Formula; Space group; System; Method; Remark; Result
La2IrZn2; C2/m, No. 12; -; DFT (r2SCAN); -; "energy width ΔE of the hyperbolic window 0.00 eV; average imaginary part of the interband relative permittivity (800–2500 nm) 40"
palladium(100) (Fm-3m)/thallium hexachloroplatinate (100) (Fm-3m) Schottky contact, fit 3; -; -; r2SCAN+rVV10 with HSE06 band edges; this method failed a lab check: a barrier's change between two metals on one substrate; "φ_Bn 0.488 eV; φ_Bp 2.07 eV"
Li2Al2CrSbO8; Cm, No. 8; -; r2SCAN+U; -; net spin moment 0.00 μB per atom
Ba2SrGa2Sn2; Immm, No. 71; -; DFT (r2SCAN); -; "Im ε_inter at ħω = 0.5 eV 3.8; Im ε_inter at ħω = 0.75 eV 6.9; Im ε_inter at ħω = 1 eV 15; Im ε_inter at ħω = 1.25 eV 15; Im ε_inter at ħω = 1.5 eV 12; Im ε_inter at ħω = 2 eV 16"
RbHI2; I4/mcm; -; MACE-MPA-0 (machine-learned potential); -; formation energy per atom -0.91 eV/atom
copper(111) (Fm-3m) grown on PtTe(0001) (R-3m); -; -; r2SCAN+rVV10; -; "ideal work of separation (W_sep) 1.49 J/m²; closest atomic contact across the interface 2.48 Å; CPD 0.00696 eV"
Ba2ZnO3; C2/c; Al on Zn's site, in the growth that favours it most; r2SCAN with HSE06 band edges; -; ΔE_f(q = +1) with the Fermi energy at the VBM -2.74 eV
SrZrN2(10-14) (R-3m)/rubidium hexachloroplumbate (110) (Fm-3m) stack; -; -; r2SCAN+rVV10 with HSE06 band edges; -; "valence-band edge of SrZrN2 above that of Rb2PbCl6 1.82 eV; conduction-band edge of SrZrN2 above that of Rb2PbCl6 0.692 eV"
ScSi on InAlP2(001); -; -; DFT (r2SCAN); -; interfacial energy γ -0.01 J/m²
Sr2ZnBiP; P21/m; Li on Zn's site, in the growth that favours it most; r2SCAN+rVV10 with HSE06 band edges; -; defect formation energy E^f for a mid-gap Fermi level 0.45 eV
K2ReH9; P-62m; on the r2SCAN structure; an optimally tuned hybrid with spin-orbit coupling; -; computed E_g (direct) 8.10 eV
In4PAs3; I-42m, No. 121; -; hybrid DFT (HSE06); -; computed energy band gap 0.60 eV
2H-WS2; P63/mmc; electrons; HSE06 with spin–orbit coupling; -; "maximum PF/τ at 300 K 36 ×10¹⁰ W/(m K² s); maximum PF/τ at 600 K 78 ×10¹⁰ W/(m K² s); maximum PF/τ at 900 K 110 ×10¹⁰ W/(m K² s)"
Cu4BeZnGe2Se6Te2; Pm, No. 6; -1.6% (001) biaxial strain; hybrid DFT (HSE06); -; computed minimum direct band gap 0.530 eV
silinaite (NaLiSi2O5·2H2O); -; -; DFT (r2SCAN); -; computed E_g (direct) 5.73 eV
orthorhombic yttrium tungstate; Pbcn, No. 60; n-type carriers; r2SCAN with spin–orbit coupling; -; "maximum PF/τ at 300 K 7.0 ×10¹⁰ W/(m K² s); maximum PF/τ at 600 K 8.4 ×10¹⁰ W/(m K² s)"
Ti3TaCo2; P4/mmm, No. 123; -; r2SCAN with spin–orbit coupling; -; spin magnetization 0.20 T
NaTlF4; P3121, No. 152; -; DFT (r2SCAN); -; "r.m.s. amplitude of thermal vibration of Na along the c-axis at T = 298 K 0.120 Å; Na RMS displacement ⊥ c at 298 K 0.125 Å; r.m.s. amplitude of thermal vibration of Tl along the c-axis at T = 298 K 0.091 Å; Tl RMS displacement ⊥ c at 298 K 0.085 Å; r.m.s. amplitude of thermal vibration of F along the c-axis at T = 298 K 0.122 Å; F RMS displacement ⊥ c at 298 K 0.123 Å"
La3AuIn2Se8; I-42d, No. 122; -; DFT (r2SCAN); -; net spin moment 0.00 μB per atom
KAg2AsO4; I-42m; -; DFT (r2SCAN); -; "in-plane (ab) electron effective mass 0.32 m_0; electron effective mass along c 0.38 m_0"
Lu3Y13O24; P1, No. 1; -; DFT (r2SCAN); signs depend on the cell's orientation; "Pockels tensor component r21 -0.01 pm/V; Pockels tensor component r52 -0.01 pm/V; Pockels tensor component r61 0.00 pm/V; Pockels tensor component r31 0.00 pm/V; Pockels tensor component r63 0.00 pm/V; Pockels tensor component r42 0.00 pm/V"
Cs2YPaS4; P2/m; -; r2SCAN+rVV10; -; (ρλ)_max (worst transport axis) 442 ×10⁻¹⁶ Ω m²
Sr3Cr2Ge3O12; Ia-3d, No. 230; -; r2SCAN+U; -; atomic volume 12.4 A^3/atom
Sc8P3OS3; R-3m; -; DFT (r2SCAN); -; "intensity reflection coefficient at 450 nm 32 %; intensity reflection coefficient at 550 nm 30 %; intensity reflection coefficient at 633 nm 36 %; intensity reflection coefficient at 650 nm 39 %"
BaHf(AsO4)2; C2/m; -; DFT (r2SCAN); -; "shear modulus of elasticity 34.1 GPa; Young's modulus 84.4 GPa; Poisson coefficient 0.24; density 5.17 g/cm^3; bulk modulus of elasticity 43.6 GPa; elastic anisotropy (universal index) 1.3"
MgHfZr2N4; P2/m; -; DFT (r2SCAN); -; "λ_dip (reflectance) 460 nm; minimum reflectance of the dip 6 %"
Ti4AgIn5; P4/mmm, No. 123; -; DFT (r2SCAN); -; "logarithmic volume derivative of the magnetic moment 6.28; bulk modulus of elasticity 88.9 GPa"
ThNI; P4/nmm; N on I's site; hybrid DFT (HSE06); -; "(−2/0) defect level above the top of the valence band 2.53 eV; (−2/0) defect level below the bottom of the conduction band 1.18 eV"
NiTeO4; P21/c, No. 14; -; r2SCAN+U; -; "high-frequency edge of the phonon DOS 779 1/cm; highest Γ-point LO phonon wavenumber 778 1/cm; phonon band centre 395 1/cm; Debye temperature from the mean lattice vibrational frequency 757 K; largest phonon DOS gap 23 1/cm; ZPE 73.4 meV per atom"
SrCaFe2As2F2; P4mm, No. 99; for T = 600 K; DFT (r2SCAN); -; "lattice thermal conductivity along the a axis 2.9 W/m·K; LTC along the b-axis 2.9 W/m·K; LTC along the c-axis 1.8 W/m·K"
HfPtAl; P-62c, No. 190; -; DFT (r2SCAN); -; computed energy band gap 0.00 eV
dimolybdenum carbide; Pbcn, No. 60; for T = 600 K; DFT (r2SCAN); -; "median phonon MFP for thermal transport 31 nm; median phonon group velocity (heat-carrying modes) 2.9 km s⁻¹; median lifetime of the phonons responsible for heat conduction 12 ps"